Simulation summary

WO2Br2 (tungsten dioxydibromide) [Cc] was studied in optB86b-vdW, where its theoretical density equals 5.55 g/cc.

Within r2SCAN meta-GGA, corderoite (Hg3S2Cl2) [I213] is found to have a theoretical density of 6.60 g/cc, an energy above the convex hull of competing phases of -64 meV atom⁻¹ and a cohesive energy of the solid of 1.96 eV per atom. When it is measured, the density is 6.827 g/cm³ (corderoite, from X-ray cell).

LuHf2Nb3In2 intermetallic [P4/mmm] was studied in DFT-LDA, where its theoretical density equals 10.90 g/cc and its DOS at the Fermi level equals 0.97 per eV per atom.

Within r2SCAN meta-GGA, Pb2GeSiO6 [P21/m] is found to have a theoretical density of 6.44 g/cc and a cohesive energy of the solid of 5.09 eV per atom.

Within r2SCAN meta-GGA, the gold aluminum sulfide AuAlS2 [R-3m] is found to have a theoretical density of 6.17 g/cc, an energy above the convex hull of competing phases of -38 meV atom⁻¹ and a cohesive energy of the solid of 4.09 eV per atom.

Fe2NaO2N [P21] was studied in r2SCAN meta-GGA, where its theoretical density equals 3.93 g/cc, its energy above the convex hull of competing phases equals 51 meV atom⁻¹ and its cohesive energy of the solid equals 4.67 eV per atom.

Within r2SCAN meta-GGA, rhombohedral potassium iodate [R3m] is found to have a theoretical density of 3.98 g/cc and a cohesive energy of the solid of 3.11 eV per atom. Experiment gives KIO3 (P1) a density of 3.89 g/cm³ (298 K).

BaSiB2O6 [Cc] was studied in r2SCAN meta-GGA, where its theoretical density equals 4.46 g/cc and its cohesive energy of the solid equals 6.48 eV per atom.

ScTi2Os3 intermetallic [P4/mmm] was studied in r2SCAN meta-GGA, where its theoretical density equals 12.95 g/cc, its energy above the convex hull of competing phases equals 8 meV atom⁻¹, its cohesive energy of the solid equals 6.97 eV per atom and its DOS at the Fermi level equals 0.38 per eV per atom.

Within r2SCAN meta-GGA, the barium bismuth scandium oxide Ba2BiScO5 [I4mm] is found to have a theoretical density of 6.67 g/cc, an energy above the convex hull of competing phases of 31 meV atom⁻¹ and a cohesive energy of the solid of 5.47 eV per atom.

Within r²SCAN+D3, NaSbTe2 [R-3m] is found to have a theoretical density of 5.39 g/cc and an energy above the convex hull of competing phases of -28 meV atom⁻¹. As measured, NaSbTe2 (cubic, Fm-3m) has a density of 5.24 g/cm³ (calculated from lattice parameters; quenched, metastable).

the calcium lead selenide CaPb3Se4 [Pm-3m] was studied in r²SCAN+rVV10, where its theoretical density equals 7.16 g/cc, its energy above the convex hull of competing phases equals 10 meV atom⁻¹ and its cohesive energy of the solid equals 3.85 eV per atom.

BiCaO2Cl [P4mm] was studied in r²SCAN+rVV10, where its theoretical density equals 5.04 g/cc and its cohesive energy of the solid equals 4.53 eV per atom.

Within r²SCAN+U, the thallium chromium oxide Tl3Cr4O12 [R3] is found to have a theoretical density of 5.45 g/cc and an energy above the convex hull of competing phases of 46 meV atom⁻¹.

the calcium silver vanadium oxide CaAgVO4 [Imma] was studied in r²SCAN+U, where its theoretical density equals 4.68 g/cc and its energy above the convex hull of competing phases equals 34 meV atom⁻¹.

wurtzite lithium bromide was studied in r2SCAN meta-GGA, where its theoretical density equals 2.88 g/cc, its energy above the convex hull of competing phases equals -922 meV atom⁻¹ and its cohesive energy of the solid equals 3.20 eV per atom. In the lab, LiBr (Fm-3m) shows a density of 3.464 g/cm³ (298 K, given as specific gravity) and a cohesive energy of 614 kJ/mol, or 3.18 eV per atom (heats of formation).

Within r2SCAN meta-GGA, the titanium molybdenum sulfide Ti2Mo3S10 [Cm] is found to have a theoretical density of 4.06 g/cc, an energy above the convex hull of competing phases of 144 meV atom⁻¹, a cohesive energy of the solid of 4.75 eV per atom and a DOS at the Fermi level of 0.42 per eV per atom.

cattierite (cobalt disulfide) was studied in r2SCAN meta-GGA, where its theoretical density equals 4.84 g/cc, its energy above the convex hull of competing phases equals -29 meV atom⁻¹, its cohesive energy of the solid equals 4.01 eV per atom and its DOS at the Fermi level equals 0.32 per eV per atom. In the lab, it shows a density of 4.82 g/cm³ (cattierite, natural mineral, minor Ni and Fe).

Pt2CuZn intermetallic [P4/mmm] was studied in r2SCAN meta-GGA, where its theoretical density equals 15.61 g/cc, its energy above the convex hull of competing phases equals -6 meV atom⁻¹, its cohesive energy of the solid equals 4.60 eV per atom and its DOS at the Fermi level equals 0.35 per eV per atom.

Within r²SCAN+rVV10, the cesium barium fluoride CsBaF3 [R3c] is found to have a theoretical density of 4.50 g/cc, an energy above the convex hull of competing phases of 72 meV atom⁻¹ and a cohesive energy of the solid of 4.76 eV per atom.

Within r²SCAN+U, the cesium potassium vanadium fluoride CsKVF7 [Cmme] is found to have a theoretical density of 3.28 g/cc and an energy above the convex hull of competing phases of 45 meV atom⁻¹.

Within DFT (PBE), the rubidium chromium iodide RbCrI3 [P63/mmc] is found to have a theoretical density of 4.37 g/cc, an energy above the convex hull of competing phases of 77 meV atom⁻¹, a cohesive energy of the solid of 2.53 eV per atom and a DOS at the Fermi level of 0.53 per eV per atom.

the beryllium zirconium nitride BeZrN2 [P3m1] was studied in DFT (PBE), where its theoretical density equals 4.97 g/cc, its energy above the convex hull of competing phases equals 175 meV atom⁻¹ and its cohesive energy of the solid equals 6.28 eV per atom.

the silver gold sulfide AgAuS [Cmme] was studied in r²SCAN+rVV10, where its theoretical density equals 8.34 g/cc and its cohesive energy of the solid equals 3.40 eV per atom. As measured, AgAuS (petrovskaite) has a density of 9.44 g/cm³ (X-ray density).

Within DFT (PBE), the lithium manganese tin nitride LiMn2SnN [P4/mmm] is found to have a theoretical density of 6.57 g/cc, an energy above the convex hull of competing phases of -2 meV atom⁻¹, a cohesive energy of the solid of 3.87 eV per atom and a DOS at the Fermi level of 0.39 per eV per atom.

Within r2SCAN meta-GGA, the radium ruthenium palladium antimonide RaRuPdSb2 [P4/nmm] is found to have a theoretical density of 8.56 g/cc, a cohesive energy of the solid of 3.98 eV per atom and a DOS at the Fermi level of 0.599 per eV per atom.

Within DFT (PBE), Eu2Pt2In intermetallic [C2/c] is found to have a theoretical density of 11.12 g/cc, an energy above the convex hull of competing phases of -2 meV atom⁻¹, a cohesive energy of the solid of 4.36 eV per atom and a DOS at the Fermi level of 0.84 per eV per atom.

Within r2SCAN meta-GGA, TaLa3Sb2As3 [P63/mcm] is found to have a theoretical density of 7.56 g/cc, an energy above the convex hull of competing phases of 49 meV atom⁻¹, a cohesive energy of the solid of 4.97 eV per atom and a DOS at the Fermi level of 0.16 per eV per atom.

Within r²SCAN+rVV10, MnCsSbAs [P21/m] is found to have a theoretical density of 5.03 g/cc.

Within r²SCAN+U+rVV10, W2O5Cl2 [Cmm2] is found to have a theoretical density of 5.18 g/cc and an energy above the convex hull of competing phases of 18 meV atom⁻¹.

the europium beryllium silicide EuBeSi [P63/mmc] was studied in r2SCAN meta-GGA, where its theoretical density equals 5.33 g/cc, its cohesive energy of the solid equals 4.01 eV per atom and its DOS at the Fermi level equals 0.84 per eV per atom.

the gold sulfide AuS2 [C2/c] was studied in r²SCAN+rVV10, where its theoretical density equals 6.21 g/cc, its energy above the convex hull of competing phases equals 104 meV atom⁻¹ and its cohesive energy of the solid equals 3.27 eV per atom.